Computed values

| Compound | Space group | Theory | Result |
|---|---|---|---|
| FeSb2O6 | #136 | r²SCAN+U | D(EF) with spin-orbit interaction 0.019 per eV per atom |
| HfNiPdGa | #216 | DFT-r2SCAN | D(EF) with spin-orbit interaction 0.59 per eV per atom |
| SmPtP | P-6m2 | DFT-r2SCAN | D(EF) with spin-orbit interaction 0.43 per eV per atom |
| TiPd2Bi | #123 | DFT-r2SCAN | D(EF) with spin-orbit interaction 0.54 per eV per atom |
| Zr2Sn | #62 | DFT-r2SCAN | D(EF) with spin-orbit interaction 0.78 per eV per atom |
| TiMnAu4 | #123 | DFT-r2SCAN | D(EF) with spin-orbit interaction 0.44 per eV per atom |
| Ca2HfTiAs4 | #10 | DFT-r2SCAN | D(EF) with spin-orbit interaction 0.16 per eV per atom |
| Ba2Au | #225 | DFT-r2SCAN | D(EF) with spin-orbit interaction 1.40 per eV per atom |
| Sc2TaRh3 | #65 | DFT-r2SCAN | D(EF) with spin-orbit interaction 0.74 per eV per atom; E_coh (SOC) 6.04 eV per atom |
| Ti4TaRu5 | #123 | DFT-r2SCAN | D(EF) with spin-orbit interaction 0.30 per eV per atom; E_coh (SOC) 6.42 eV per atom |
| YPt5Si | #123 | DFT-r2SCAN | D(EF) with spin-orbit interaction 0.25 per eV per atom; E_coh (SOC) 5.86 eV per atom |
| BaCuSb | #194 | r²SCAN+rVV10 | D(EF) with spin-orbit interaction 0.07 per eV per atom |
| La3Rh3Te4 | #220 | DFT-r2SCAN | D(EF) with spin-orbit interaction 1.33 per eV per atom |
| Hf4AuGeC2 | #187 | DFT-r2SCAN | D(EF) with spin-orbit interaction 0.40 per eV per atom |
| PtCuAg2 | #25 | DFT-r2SCAN | D(EF) with spin-orbit interaction 0.31 per eV per atom |
| YAuGa | #44 | DFT-r2SCAN | D(EF) with spin-orbit interaction 0.30 per eV per atom |
| Ba3Mg7Au4 | #12 | DFT-r2SCAN | D(EF) with spin-orbit interaction 0.59 per eV per atom |
| Ir2Cu3 | #166 | DFT-r2SCAN | D(EF) with spin-orbit interaction 0.59 per eV per atom; E_coh (SOC) 4.83 eV per atom |
| Hf3Cu2In3 | P-62m | DFT-r2SCAN | D(EF) with spin-orbit interaction 0.58 per eV per atom |
| TlAuNpTe3 | #11 | r²SCAN+rVV10 | D(EF) with spin-orbit interaction 0.35 per eV per atom |
| BaIn7Sn5 | #44 | DFT-r2SCAN | D(EF) with spin-orbit interaction 0.44 per eV per atom |
| CuNb4Te2Se6 | C2/m | r²SCAN+rVV10 | D(EF) with spin-orbit interaction 0.46 per eV per atom |
| TaCrGe | #62 | DFT-r2SCAN | D(EF) with spin-orbit interaction 0.20 per eV per atom |
| YSn | #62 | DFT-r2SCAN | D(EF) with spin-orbit interaction 0.44 per eV per atom |
| Ba4Au2N | #11 | DFT-r2SCAN | D(EF) with spin-orbit interaction 0.62 per eV per atom |
| HfTi4Bi4 | #87 | DFT-r2SCAN | D(EF) with spin-orbit interaction 0.54 per eV per atom |
| Sr5Rh2Sb | #140 | DFT-r2SCAN | D(EF) with spin-orbit interaction 0.42 per eV per atom |
| WNi14Cu | #123 | DFT-r2SCAN | D(EF) with spin-orbit interaction 1.09 per eV per atom; E_coh (SOC) 4.68 eV per atom |
| La2MgAu4Ga3 | #115 | DFT-r2SCAN | D(EF) with spin-orbit interaction 0.57 per eV per atom |
| MgHfFe4 | #216 | DFT-r2SCAN | D(EF) with spin-orbit interaction 1.13 per eV per atom; E_coh (SOC) 4.39 eV per atom |
| ThMn12 | #119 | DFT-r2SCAN | D(EF) with spin-orbit interaction 0.67 per eV per atom |
| Hf8Si | #139 | DFT-r2SCAN | D(EF) with spin-orbit interaction 0.96 per eV per atom; E_coh (SOC) 5.96 eV per atom |